At the r2SCAN+rVV10 level, C16H24Mn3N22O10 in P-1 shows a ΔE to next VB (same spin) of 0.13 eV.

At the r2SCAN+U level, Na3Ce2(CO3)4F in P63/mmc shows a ΔE to next VB (same spin) of 0.00 eV and a ΔE to VB top of opposite spin of 1.57 eV.